Simulation summary

## Ti2Rh5Ga in Pbam
DFT (r2SCAN) results
ρ(300 K): 47.5 uOhm cm